Calculated properties

PbCrO4 (space group P2_1/c, No. 14), on the r2SCAN structure / B3LYP / calculated minimum direct band gap 3.33 eV; vs experiment: band gap = 2.3 eV
HgGaCl3 (space group P2_1, No. 4) / HSE / calculated minimum direct band gap 3.73 eV / calculated Eg^SOC 3.70 eV / calculated minimum direct band gap with spin-orbit coupling 3.72 eV
NaGaO2 (space group R-3m, No. 166) / r²SCANh / calculated minimum direct band gap 5.18 eV / calculated Eg^SOC 4.99 eV / volumetric mass density 5.12 g/cm^3 / formation energy ΔEcp relative to the most competing phases 17 meV/atom; vs experiment: NaGaO2 (β-NaFeO2 type, Pna21): density = 3.91 g/cm³
C10H10F6N2PPd (space group P-1, No. 2) / HSE / calculated minimum direct band gap 2.54 eV / calculated Eg^SOC 2.53 eV
Tl3Cd2NiF9 (space group P-3m1, No. 164) / r²SCAN+U / calculated minimum direct band gap 4.10 eV / calculated Eg^SOC 3.92 eV
MgHgP2O7 (space group P-1) / HSE / calculated minimum direct band gap 4.24 eV / calculated Eg^SOC 3.87 eV / calculated minimum direct band gap with spin-orbit coupling 4.19 eV
YInTe4 (space group I4/mcm) / HSE / calculated minimum direct band gap 1.61 eV
BiCrWO6 (space group P4_2nm, No. 102) / r²SCAN+U / calculated minimum direct band gap 2.36 eV / calculated Eg^SOC 2.08 eV
Y2CrVO8 (space group F222) / HSE / calculated minimum direct band gap 2.47 eV
NaLi2(NH)(NH2) (space group Pm, No. 6) / HSE / calculated minimum direct band gap 2.76 eV / calculated Eg^SOC 2.50 eV
C14H20BN (space group P21/m) / HSE / calculated minimum direct band gap 3.62 eV / calculated Eg^SOC 3.62 eV
K2AgPu3O12 (space group C2/m, No. 12) / HSE / calculated minimum direct band gap 2.03 eV
CuCdGaS3 (space group Cc, No. 9) / HSE / calculated minimum direct band gap 1.66 eV
SrCu2O2 (space group I4_1/amd, No. 141) / HSE / calculated minimum direct band gap 3.19 eV / calculated Eg^SOC 3.15 eV; vs experiment: optical gap = 3.3 eV (tetragonal, direct, approximate), band gap = 3.3 eV (tetragonal, direct)
C2H4N4 (space group Cc) / r²SCAN+rVV10 / calculated minimum direct band gap 5.65 eV
Mg2Cd2Te3Se (space group C2, No. 5) / r²SCAN+rVV10 / calculated minimum direct band gap 1.96 eV / calculated Eg^SOC 1.76 eV
Fe2P5O15 (space group Pc, No. 7) / HSE / calculated minimum direct band gap 3.08 eV
C8H6Br4 (space group P-1) / r²SCAN+rVV10 / calculated minimum direct band gap 3.56 eV
ilmenite-type CdSnO3 / HSE / calculated minimum direct band gap 2.91 eV / calculated Eg^SOC 2.83 eV; vs experiment: band gap = 3.07 eV (ilmenite)
LiIn3F6 (space group Fm-3m, No. 225) / r²SCAN / calculated minimum direct band gap 3.05 eV
CsMnScSe3 (space group Cmcm) / HSE / calculated minimum direct band gap 2.56 eV
Mn6TeO12 (space group R-3, No. 148) / HSE / calculated minimum direct band gap 2.17 eV
TmY2N3 (space group P-3m1, No. 164) / HSE (remark: 4f levels left out) / calculated minimum direct band gap 1.56 eV
Ba2Ru7O18 (space group P-1, No. 2) / HSE / calculated minimum direct band gap 1.19 eV
Tl2Ba4Cu2HgO10 (space group I4/mmm, No. 139) / HSE / calculated minimum direct band gap 1.44 eV
CaIr4In2Ge4 (space group I-42m, No. 121) / r²SCAN / calculated minimum direct band gap 0.68 eV / calculated Eg^SOC 0.00 eV
AlVO4 (space group C2/m, No. 12) / r²SCAN / calculated minimum direct band gap 2.75 eV
LaAs3S6 (space group P21/m) / HSE / calculated minimum direct band gap 1.42 eV / calculated Eg^SOC 1.39 eV
LiTl3Te2S6 (space group C2/m) / HSE / calculated minimum direct band gap 0.83 eV / calculated Eg^SOC 0.47 eV / calculated minimum direct band gap with spin-orbit coupling 0.65 eV
Bi2SeSI2 (space group Pm, No. 6) / HSE / calculated minimum direct band gap 2.24 eV / calculated Eg^SOC 1.12 eV / calculated minimum direct band gap with spin-orbit coupling 1.29 eV
Sr2Si (space group Pnma, No. 62) / HSE06+D3 / calculated minimum direct band gap 0.70 eV / volumetric mass density 3.61 g/cm^3 / formation energy ΔEcp relative to the most competing phases -41 meV/atom
C12H8Br2CuN2O5 (space group P-1, No. 2) / HSE / calculated minimum direct band gap 3.86 eV